First-principles data

| crystal | symmetry | functional | remark | result |
|---|---|---|---|---|
| ordered TaGe$_{0.25}$Si$_{1.75}$ | P4mm | rev-vdW-DF2 | - | unit-cell volume (12 atoms) 179.0 Å³ |
| Fr$_3$RbPt$_2$BiSb$_3$ | Pm | r2SCAN+rVV10 | - | unit cell volume (Z = 1) 391.3 Å³ |
| Ta$_2$TiVO$_8$ | Cmmm | PET-OMat-S (machine-learned potential) | - | unit cell volume 278.8 Å³; number of formula units Z 2 |
| KAg$_2$SbS$_4$ | I-42m | PET-OMAD-S (machine-learned potential) | - | volume of the unit cell (Z = 2) 397.5 Å³ |
| AgCu2PSe4 | I-42m | r2SCAN meta-GGA | - | cell volume (Z = 2) 348.1 Å³ |
| Sc$_4$AuGa$_3$ | Pm | r2SCAN+rVV10 | - | volume of the unit cell 157.0 Å³; number of atoms in the cell 8 |
| La$_8$Al$_2$Sb$_2$SeS$_3$ | C2/m | DFT (PBEsol) | - | unit cell volume 919.1 Å³; number of atoms in the cell 32; volume per atom 28.72 Å³ |
| hexagonal CsCdBr$_3$ | - | HSE06 hybrid DFT | - | unit cell volume 365.1 Å³; number of atoms in the cell 10 |
| Sc5In3N8 | R-3m | r2SCAN meta-GGA | - | unit-cell volume (hexagonal axes) 568.5 Å³; number of formula units Z 3 |
| BaMn$_2$PAs | I4mm | r2SCAN meta-GGA | doubtful | volume of the conventional unit cell 198.0 Å³; number of formula units Z 2 |
| SnO$_2$ | P3$_2$21 | DFT (PBEsol) | - | volume of the unit cell 148.1 Å³; number of atoms in the cell 9; volume per atom 16.45 Å³ |
| In3AlP4 | R3m | MS-PBEl | - | conventional cell volume (hexagonal axes) 594.1 Å³; number of atoms in the cell 24; volume per atom 24.75 Å³ |